{"formula": "Bi2DySe6Tl3", "sg": "C2/m", "xc": "r²SCAN+rVV10", "effective hole mass along a direction tilted 9° from the normal to the a–b plane [mₑ]": 0.51, "hole effective mass at 9° from the a axis [mₑ]": 0.99, "b-axis hole effective mass [mₑ]": 1.2}
{"formula": "PmAg2PuO6", "sg": "R-3", "xc": "r²SCAN", "in-plane (ab) hole effective mass [mₑ]": 8.4, "hole effective mass along c [mₑ]": 8.6}
{"formula": "AgCaLaTe3", "sg": "P21/m", "xc": "r²SCAN+rVV10", "b-axis hole effective mass [mₑ]": 0.39, "effective mass of holes at 5° to the bc-plane normal [mₑ]": 0.76, "hole effective mass at 5° from the c axis [mₑ]": 1.2}
{"formula": "Br2Cs2F2Hg", "sg": "I4/mmm", "xc": "r²SCAN+rVV10", "in-plane (ab) hole effective mass [mₑ]": 1.7}
{"formula": "AlPSe", "sg": "C2/m", "xc": "r²SCAN+rVV10", "effective hole mass along a direction tilted 7° from the normal to the a–b plane [mₑ]": 0.69, "b-axis hole effective mass [mₑ]": 0.75, "hole effective mass at 7° from the a axis [mₑ]": 2.9}
{"formula": "Tb(SeO3)F", "sg": "P21/m", "xc": "r²SCAN", "hole effective mass along a [mₑ]": 0.98, "out-of-plane hole effective mass (⊥ ab) [mₑ]": 4.1, "b-axis hole effective mass [mₑ]": 12}
{"formula": "M'-type ErO4Ta", "xc": "r²SCAN", "hole effective mass at 36° from the c axis [mₑ]": 1.3, "b-axis hole effective mass [mₑ]": 3.2, "effective mass of holes at 36° to the bc-plane normal [mₑ]": 4.2}
{"formula": "CoCrF6Rb", "sg": "C2/m", "xc": "r²SCAN+U", "hole effective mass along a direction 27° from [101] [mₑ]": 20, "b-axis hole effective mass [mₑ]": 27}
{"formula": "YMnInTe3", "sg": "Cmcm", "xc": "r²SCAN+rVV10", "hole effective mass along a [mₑ]": 0.39, "b-axis hole effective mass [mₑ]": 0.72, "hole effective mass along c [mₑ]": 1.1}
{"formula": "AgBrH", "sg": "Fmmm", "xc": "r²SCAN+rVV10", "b-axis hole effective mass [mₑ]": 2.6, "hole effective mass along a [mₑ]": 2.9, "hole effective mass along c [mₑ]": 3.6}
{"formula": "CaNa2NpTe4", "sg": "P2/m", "xc": "r²SCAN+rVV10", "b-axis hole effective mass [mₑ]": 0.69, "hole effective mass along a direction 11° from [101] [mₑ]": 1.8, "hole effective mass along a direction 10° from [10−1] [mₑ]": 3.2}
{"formula": "Ba6Br2ClN3", "sg": "P-3m1", "xc": "r²SCAN+rVV10", "in-plane (ab) hole effective mass [mₑ]": 1.9, "hole effective mass along c [mₑ]": 3.7}
{"formula": "LiCoBr3", "sg": "Ama2", "xc": "r²SCAN+U+rVV10", "hole effective mass along a [mₑ]": 1.0, "hole effective mass along c [mₑ]": 3.2, "b-axis hole effective mass [mₑ]": 19}
{"formula": "PbFeF5", "sg": "C2/c", "xc": "r²SCAN+U", "effective mass of holes at 13° to the bc-plane normal [mₑ]": 0.87, "b-axis hole effective mass [mₑ]": 1.6, "hole effective mass at 13° from the c axis [mₑ]": 3.9}
{"formula": "Br6Cs2FeHg", "sg": "I4/mmm", "xc": "r²SCAN+U+rVV10", "in-plane (ab) hole effective mass [mₑ]": 2.4, "hole effective mass along c [mₑ]": 0.35}
{"formula": "CdS", "sg": "R3m", "xc": "r²SCAN+rVV10", "in-plane (ab) hole effective mass [mₑ]": 1.1, "hole effective mass along c [mₑ]": 1.5, "experimental value": "CdS (wurtzite, P63mc): hole mass 0.7 m_e (in the basal plane, heavy hole), hole mass 0.81 m_e (along c, B valence band)"}
{"formula": "NaCmPo2", "sg": "R-3m", "xc": "r²SCAN+rVV10", "in-plane (ab) hole effective mass [mₑ]": 0.44, "hole effective mass along c [mₑ]": 2.1}
{"formula": "Cl6Na2Pd", "sg": "P21/c", "xc": "r²SCAN", "effective hole mass along a direction tilted 5° from the normal to the a–b plane [mₑ]": 4.6, "b-axis hole effective mass [mₑ]": 9.4, "hole effective mass at 5° from the a axis [mₑ]": 18}
{"formula": "CdVSbO6", "sg": "P-31c", "xc": "r²SCAN", "in-plane (ab) hole effective mass [mₑ]": 2.8, "hole effective mass along c [mₑ]": 2.0}
{"formula": "Ba2LiSi3", "sg": "Fddd", "xc": "r²SCAN", "b-axis hole effective mass [mₑ]": 1.6, "hole effective mass along c [mₑ]": 2.0, "hole effective mass along a [mₑ]": 3.2}
{"formula": "Cs2Hg2PbTe4", "sg": "C2/m", "xc": "r²SCAN+rVV10", "b-axis hole effective mass [mₑ]": 0.48, "hole effective mass at 3° from the c axis [mₑ]": 1.1, "effective mass of holes at 3° to the bc-plane normal [mₑ]": 9.6}
{"formula": "C13H13FO4S", "sg": "P-1", "xc": "r²SCAN+rVV10", "hole effective mass at 4° from the a axis [mₑ]": 3.1, "hole effective mass at 8° from the c axis [mₑ]": 14}
{"formula": "Bi2CrO6", "sg": "Aea2", "xc": "r²SCAN", "hole effective mass along c [mₑ]": 3.0, "b-axis hole effective mass [mₑ]": 3.5, "hole effective mass along a [mₑ]": 6.3}
{"formula": "CrHfS6Sc2", "sg": "R3", "xc": "r²SCAN", "in-plane (ab) hole effective mass [mₑ]": 6.2, "hole effective mass along c [mₑ]": 3.3}
{"formula": "FrLuSe2", "sg": "R-3m", "xc": "r²SCAN+rVV10", "in-plane (ab) hole effective mass [mₑ]": 0.52, "hole effective mass along c [mₑ]": 4.9}
{"formula": "C4H5CdN3O6", "sg": "P21/c", "xc": "r²SCAN+rVV10", "b-axis hole effective mass [mₑ]": 8.7, "effective mass of holes at 3° to the bc-plane normal [mₑ]": 17, "hole effective mass at 3° from the c axis [mₑ]": 28}
{"formula": "HfO12P3Ta", "sg": "R3c", "xc": "r²SCAN", "in-plane (ab) hole effective mass [mₑ]": 6.7, "hole effective mass along c [mₑ]": 6.0}
{"formula": "TlAgCoCl4", "sg": "I-4", "xc": "r²SCAN+U+rVV10", "in-plane (ab) hole effective mass [mₑ]": 3.1, "hole effective mass along c [mₑ]": 4.0}
{"formula": "VO2F", "sg": "P212121", "xc": "r²SCAN", "b-axis hole effective mass [mₑ]": 1.1, "hole effective mass along c [mₑ]": 13, "hole effective mass along a [mₑ]": 18}
{"formula": "Ba2NpS6Y", "sg": "P21/c", "xc": "r²SCAN+rVV10", "hole effective mass along a direction 4° from [10−1] [mₑ]": 5.7, "effective mass of holes at 23° to the bc-plane normal [mₑ]": 9.1}
{"formula": "AgBiF4", "sg": "I41/amd", "xc": "r²SCAN", "in-plane (ab) hole effective mass [mₑ]": 9.7, "hole effective mass along c [mₑ]": 14}
{"formula": "CaCuS2TeY", "sg": "Cmcm", "xc": "r²SCAN", "hole effective mass along a [mₑ]": 0.20, "hole effective mass along c [mₑ]": 1.3, "b-axis hole effective mass [mₑ]": 7.8}